DFT results

Crystal & Symmetry & Theory & Cell volume V (4 atoms) [Å³] \\
\hline
L12 TiPd3 & Pm-3m & WC & 58.29 \\